compound  symmetry  case  method  remark  surface energy [J/m²]  experiment
Al2Ir(111) surface  Fm-3m, no. 225  -  r2SCAN  -  1.36  -
ThMgO3(121) surface  Pnma, no. 62  -  r2SCAN  -  1.29  -
Al5Co2Ta(001) surface  I4/mmm, no. 139  spin-paired calculation  r2SCAN  -  2.17  -
ordered Mg0.4Cd0.6Te0.2S0.8(110) surface  Cmc21, no. 36  -  r2SCAN  -  0.46  -
K3TiMn2Sb3Te  Cm  (110) surface  r2SCAN+rVV10  may be polar  0.42  -
In2CuSm(132) surface  Cmcm, no. 63  -  r2SCAN  -  0.91  -
SnPd3Mg(110) surface  Cmcm, no. 63  -  r2SCAN  -  1.20  -
InHf2N(11-20) surface  R3m, no. 160  4.8 Å thick film  PET-OMat-S (machine-learned potential)  -  1.62  -
WAl2O6(10-10) surface  P-31m, no. 162  -  r2SCAN  -  1.78  -
In4CuPd3(111) surface  Im-3m, no. 229  -  r2SCAN  -  1.01  -
RuPuB2(100) surface  Pnma, no. 62  Ru-terminated, with 2 B beneath  r2SCAN  -  2.26  -
HP3-SiS2(310) surface  -  -  r2SCAN+rVV10  -  0.83  -
Co6NbTi5(010) surface  Immm, no. 71  9.7 Å thick film  r2SCAN+rVV10  doubtful: it includes the strain energy of another functional's geometry  3.23  -
Y5TaWO12  C2  (10-1) surface  r2SCAN  -  1.44  -
ZrTaS4  P2/m  (001) surface  r2SCAN+rVV10  -  0.18  -
BaTe3O8(110) surface  P42/m, no. 84  -  r2SCAN+rVV10  -  0.75  -
HfZr2TiN4  P4mm  (110) surface, 9.0 Å film  r2SCAN+SOC  doubtful: it includes the strain energy of another functional's geometry  1.55  -
MgAu2AgAl2  P-3m1  (10-10) surface, 11.6 Å film  r2SCAN  -  1.20  -
Hf4MoGe3  I4/mcm  (101) surface, 4.7 Å film  r2SCAN  -  1.83  -
SiO2(110) surface  Cmc21, no. 36  -  r2SCAN+rVV10  perhaps lowered by a distortion  1.65  SiO2 (phase not stated): mean surface energy = 0.287 J/m²
Sn6Cu2Au3Co(100) surface  C2/m, no. 12  6.5 Å thick film  HSE06  doubtful: it includes the strain energy of another functional's geometry  0.87  -
Nb5Ta4Zr(101) surface  P4/mmm, no. 123  TaNb-terminated, with TaNb and ZrNb beneath  r2SCAN  -  2.36  -
Ac2O3(041) surface  Cmcm, no. 63  -  r2SCAN  -  0.81  -
Cu2BaTe2(111) surface  Pnma, no. 62  -  r2SCAN  -  0.44  -